Simulation summary

| compound | space group | theory | result |
|---|---|---|---|
| CaGa2As2O7 | R32 | r2SCAN | density of states effective mass for electrons 5.1 m0; effective conduction band density of states (300 K) 2.9e+20 per cm³; energy offset of the second conduction band from the first 0.83 eV; hole effective mass 3.8 m0; hole density-of-states effective mass 8.9 m0; effective density of states in the valence band at 300 K 6.7e+20 per cm³ |
| K4Er3TmTe8 | R-3m | r2SCAN+rVV10 | density of states effective mass for electrons 1.3 m0; effective conduction band density of states (300 K) 3.5e+19 per cm³; energy offset of the second conduction band from the first 0.00 eV; hole effective mass 0.50 m0; hole density-of-states effective mass 1.0 m0; effective density of states in the valence band at 300 K 2.5e+19 per cm³ |
| K$_{2}$RhAgH$_{6}$ | P-3m1 | r2SCAN | density of states effective mass for electrons 1.5 m0; effective conduction band density of states (300 K) 4.5e+19 per cm³; energy offset of the second conduction band from the first 0.79 eV; hole effective mass 1.7 m0; hole density-of-states effective mass 6.4 m0; effective density of states in the valence band at 300 K 4e+20 per cm³ |
| HgZnGeS$_{4}$ | I-4 | r2SCAN | density of states effective mass for electrons 0.24 m0; effective conduction band density of states (300 K) 2.9e+18 per cm³; energy offset of the second conduction band from the first 1.40 eV; hole effective mass 0.99 m0; hole density-of-states effective mass 2.8 m0; effective density of states in the valence band at 300 K 1.2e+20 per cm³ |
| TlCoNbSe$_{3}$ | P2$_{1}$/m | r2SCAN | density of states effective mass for electrons 1.1 m0; effective conduction band density of states (300 K) 3e+19 per cm³; energy distance to the next-lowest conduction band with the same spin orientation 0.02 eV; hole effective mass 2.1 m0; hole density-of-states effective mass 2.4 m0; effective density of states in the valence band at 300 K 9.3e+19 per cm³ |
| monoclinic SrLaNiTaO6 | Cm, No. 8 | r2SCAN+U | density of states effective mass for electrons 6.5 m0; effective conduction band density of states (300 K) 4.2e+20 per cm³; energy distance to the next-lowest conduction band with the same spin orientation 0.01 eV; opposite-spin CB edge relative to the overall CB minimum 0.02 eV; hole effective mass 6.3 m0; hole density-of-states effective mass 6.3 m0 |
| TlHoGeCl$_{6}$ | P312 | r2SCAN+rVV10 | density of states effective mass for electrons 3.9 m0; effective conduction band density of states (300 K) 2e+20 per cm³; energy offset of the second conduction band from the first 0.16 eV; hole effective mass 2.1 m0; hole density-of-states effective mass 2.0 m0; effective density of states in the valence band at 300 K 7.1e+19 per cm³ |
| Cs4AuBr2Cl | P2/m | r2SCAN+rVV10 | density of states effective mass for electrons 1.1 m0; effective conduction band density of states (300 K) 2.8e+19 per cm³; energy offset of the second conduction band from the first 0.38 eV; hole effective mass 4.1 m0; hole density-of-states effective mass 4.1 m0; effective density of states in the valence band at 300 K 2.1e+20 per cm³ |
| LaCeO$_{2}$Se | P3m1 | r2SCAN | density of states effective mass for electrons 2.0 m0; effective conduction band density of states (300 K) 7.3e+19 per cm³; energy distance to the next-lowest conduction band with the same spin orientation 0.35 eV; opposite-spin CB edge relative to the overall CB minimum 0.25 eV; hole effective mass 38 m0; hole density-of-states effective mass 15 m0 |
| C$_{8}$H$_{10}$N$_{2}$O$_{4}$ | P-1 | r2SCAN+rVV10 | density of states effective mass for electrons 4.8 m0; effective conduction band density of states (300 K) 2.7e+20 per cm³; energy offset of the second conduction band from the first 0.06 eV; hole effective mass 9.8 m0; hole density-of-states effective mass 8.1 m0; effective density of states in the valence band at 300 K 5.8e+20 per cm³ |
| K$_{3}$AcU$_{2}$O$_{9}$ | P-3m1 | r2SCAN | density of states effective mass for electrons 24 m0; effective conduction band density of states (300 K) 2.9e+21 per cm³; energy offset of the second conduction band from the first 0.00 eV; hole effective mass 1.0 m0; hole density-of-states effective mass 2.5 m0; effective density of states in the valence band at 300 K 1e+20 per cm³ |
| C$_{15}$H$_{11}$NO | P-1 | r2SCAN+rVV10 | density of states effective mass for electrons 4.7 m0; effective conduction band density of states (300 K) 2.5e+20 per cm³; energy offset of the second conduction band from the first 0.02 eV; hole effective mass 5.7 m0; hole density-of-states effective mass 5.2 m0; effective density of states in the valence band at 300 K 3e+20 per cm³ |
| AlNbVO6 | P42nm | r2SCAN+U | density of states effective mass for electrons 15 m0; effective conduction band density of states (300 K) 1.5e+21 per cm³; energy distance to the next-lowest conduction band with the same spin orientation 0.06 eV; hole effective mass 6.3 m0; hole density-of-states effective mass 11 m0; effective density of states in the valence band at 300 K 9.2e+20 per cm³ |
| RbTlSe | P2$_{1}$/m | r2SCAN+rVV10 | density of states effective mass for electrons 0.52 m0; effective conduction band density of states (300 K) 9.3e+18 per cm³; energy offset of the second conduction band from the first 0.86 eV; hole effective mass 1.1 m0; hole density-of-states effective mass 2.3 m0; effective density of states in the valence band at 300 K 8.7e+19 per cm³ |
| RbK4Pu3O12 | Im-3m | r2SCAN | density of states effective mass for electrons 1.2 m0; effective conduction band density of states (300 K) 3.4e+19 per cm³; energy distance to the next-lowest conduction band with the same spin orientation 0.45 eV; opposite-spin CB edge relative to the overall CB minimum 0.44 eV; hole effective mass 5.0 m0; hole density-of-states effective mass 4.0 m0 |
| P4ON6 | Pc | r2SCAN | density of states effective mass for electrons 2.4 m0; effective conduction band density of states (300 K) 9.2e+19 per cm³; energy offset of the second conduction band from the first 0.00 eV; hole effective mass 5.2 m0; hole density-of-states effective mass 5.8 m0; effective density of states in the valence band at 300 K 3.5e+20 per cm³ |